DFT results

We ran optB86b-vdW on tetragonal F₂I₂K₂Zn (#139) and found that its unit-cell volume (14 atoms) is 341.7 Å³.